Calculated properties

r2SCAN run on LaMg4Ni (space group Pmma) finished: ΔE_hull = 17 meV atom⁻¹, crystal binding energy relative to isolated atoms = 2.71 eV/atom, DOS(EF) = 0.68 per eV per atom, bare Sommerfeld coefficient = 9.60 mJ/(mol K²), calculated density = 3.58 g/cm3